compound  space group  functional  cell volume V [Å³]  number of formula units Z  volume per atom [Å³]
BaSrCa₂Sn₂ intermetallic  Pmn2₁, orthorhombic  r2SCAN meta-GGA  439.2  2  36.60